First-principles data

Y3Ca in P-6m2 was studied in DFT-r2SCAN, where its resistivity times mean free path along worst axis equals 133 ×10⁻¹⁶ Ω m² and its spin polarisation of current equals 13 %.

Within DFT-r2SCAN, ZrTi2Ni3As in Pmm2 (remark: the magnetic order is undecided) is found to have a largest atomic moment of 0.61 μB, a magnetisation of 0.02 T, a size of the spin polarisation at Fermi level of 2 % and a lead of parallel spins over the best other order of 4 meV per magnetic atom.